First-principles data

When F on O's site in Bi2Mo3O12 [P21/c] (site 4e at 0.38 0.21 0.43, in the growth that favours it most) is calculated with r2SCAN with HSE06 band edges (remark: further charges may be stable), the formation energy with Fermi level at valence band top (charge +1) is -2.05 eV, the formation energy with Fermi level at valence band top (charge 0) is 0.58 eV and the formation energy with Fermi level at valence band top (charge -1) is 4.41 eV.
When Sn vacancy in Mg4SnSe6 [Cc] (in the growth that favours it most) is calculated with r2SCAN+rVV10 with HSE06 band edges (remark: further charges may be stable), the formation energy with Fermi level at valence band top (charge -4) is 9.87 eV.
When interstitial O in scheelite-type CaMoO4 [I41/a] (in the growth that favours it most) is calculated with r2SCAN with HSE06 band edges (remark: further charges may be stable), the formation energy with Fermi level at valence band top (charge +1) is 1.62 eV, the formation energy with Fermi level at valence band top (charge 0) is 2.79 eV and the formation energy with Fermi level at valence band top (charge -2) is 8.94 eV.
We ran r2SCAN+rVV10 with HSE06 band edges on nitrogen incorporated on the selenium sublattice in SbSe2 [#12] (4i site, fractional coordinates 0.35, 0, 0.4, growth regime where this defect forms most readily) (remark: further charges may be stable) and found that its formation energy with Fermi level at valence band top (charge -1) is 3.50 eV.
We ran r2SCAN with HSE06 band edges on N on O's site in Ba2BiSbO6 [C2/m] (site 8j at 0.03 0.27 0.3, in the growth that favours it most) and found that its formation energy with Fermi level at valence band top (charge +1) is 3.44 eV, its formation energy with Fermi level at valence band top (charge 0) is 3.49 eV and its formation energy with Fermi level at valence band top (charge -1) is 4.18 eV.
When a gallium vacancy defect in Zn3GaAlSe6 [#146] (Δμ at the growth limit of lowest defect ΔHf) is calculated with r2SCAN with HSE06 band edges, the formation energy with Fermi level at valence band top (charge +1) is 2.13 eV, the formation energy with Fermi level at valence band top (charge -2) is 4.29 eV and the formation energy with Fermi level at valence band top (charge -3) is 6.01 eV.
We ran r2SCAN with HSE06 band edges on a zinc vacancy defect in Hg2ZnS3 [#36] (Δμ at the growth limit of lowest defect ΔHf) (remark: further charges may be stable) and found that its formation energy with Fermi level at valence band top (charge +4) is -0.10 eV, its formation energy with Fermi level at valence band top (charge +3) is 0.13 eV, its formation energy with Fermi level at valence band top (charge +2) is 0.32 eV, its formation energy with Fermi level at valence band top (charge +1) is 1.12 eV, its formation energy with Fermi level at valence band top (charge 0) is 1.48 eV and its formation energy with Fermi level at valence band top (charge -1) is 2.81 eV.
We ran r2SCAN with HSE06 band edges on In vacancy in orthorhombic LaInO3 [Pnma] (in the growth that favours it most) and found that its formation energy with Fermi level at valence band top (charge +3) is 3.01 eV, its formation energy with Fermi level at valence band top (charge +2) is 3.47 eV, its formation energy with Fermi level at valence band top (charge +1) is 4.14 eV, its formation energy with Fermi level at valence band top (charge 0) is 5.38 eV, its formation energy with Fermi level at valence band top (charge -1) is 6.55 eV and its formation energy with Fermi level at valence band top (charge -2) is 7.55 eV.